Calculated properties

We ran HSE06, on the structure from r²SCAN+rVV10 on AlNa$_{3}$F$_{6}$ (P-31c) and found that its ε$_{∞}$ (HSE06) is 1.73.
We ran HSE06, on the structure from r²SCAN on BeAl2O4 (R32) and found that its ε$_{∞}$ (HSE06) is 2.21.